First-principles data

## Ba₂CuTeO₆ (C2/m, monoclinic)
vdW-DF2 results
remark: it relaxed far from the starting structure
unit cell volume (40 atoms): 640.8 Å³

## AuCd-type MoPt
EAM (force field) results
unit cell volume (4 atoms): 63.81 Å³
volume per atom: 15.95 Å³

## Ba₂ZnSb₂ (Ibam, orthorhombic)
HSE results
unit cell volume: 722.4 Å³
number of atoms in the cell: 20

## ferroelectric LiTaO₃
rVV10 results
unit cell volume (hexagonal axes, Z = 6): 325.2 Å³
volume per atom: 10.84 Å³

## Sc₄In₂O₉ (P3̄, trigonal)
r²SCAN results
unit cell volume: 1477 Å³
number of atoms in the cell: 120

## GaAl₅P₆ (C222, orthorhombic)
PET-MAD-S 1.6+D3(BJ) (machine-learned potential) results
unit cell volume (Z = 2): 484.7 Å³
volume per atom: 20.20 Å³

## TlAlPAs (P4̄m2, tetragonal)
rMS-RPBEl results
unit cell volume: 203.4 Å³
number of atoms in the cell: 8

## CsH2As (Amm2)
r²SCAN results
unit cell volume: 192.0 Å³
number of formula units Z: 2
volume per atom: 24.00 Å³

## LaRuN₂ (P3₁21, trigonal)
MACE-MPA-0 (machine-learned potential) results
unit cell volume (12 atoms): 186.3 Å³

## Rb₂PbCd₂Se₄ (C2/m, monoclinic)
r²SCAN results
unit cell volume: 569.4 Å³
number of atoms in the cell: 18
volume per atom: 31.63 Å³

## CdHg₂SeTe₂ (Cmc2₁, orthorhombic)
GGA-PBEsol results
unit cell volume: 776.0 Å³
number of formula units Z: 4

## orthorhombic CrAs
SevenNet-0 (machine-learned potential) results
unit cell volume (Z = 4): 128.2 Å³